compound; symmetry; system; functional; result
monoclinic La(SO4)Cl; #14; at a temperature of 300 K; r²SCAN; 3rd-order/2nd-order force ratio in percent for thermal displacements with classical statistics 13
chalcopyrite MgSnAs2; I-42d; at 600 K; r²SCAN+rVV10; "3rd-order/2nd-order force ratio in percent for thermal displacements with classical statistics 26; percentage contribution of four-phonon processes to the scattering of heat-carrying phonons 20; coherence contribution to lattice thermal conductivity in percent 2"